(0001) RbYO2 surface in No. 166 | DFT-r2SCAN | E_surf: 0.62 J/m²
TiIrPtGa in No. 119 | DFT-r2SCAN | occupation n_4s per Ga atom: 1.2 | centre of gravity of the occupied Ga 4s states with respect to the Fermi energy: -8.04 eV | occupation n_4p per Ga atom: 2.5 | centre of gravity of the occupied Ga 4p states with respect to the Fermi energy: -4.56 eV
RbAgNpBr6 in No. 163 | r2SCAN+U | Js: 0.099 T
La4YN5 in No. 79 | r2SCAN shifted to the HSE06 gap | computed excess of the optical onset over the energy gap: 0.01 eV | direct absorption onset at α = 10 μm⁻¹: 2.15 eV | α at 589 nm (direct transitions only): 7.9 per μm | ideal solar cell efficiency η (thickness L = 0.5 μm, direct absorption): 30.8 %